r²SCAN run on Ta2V3 (Fmmm, #69) finished: maximum first-shell bond length around tantalum = 3.348 Å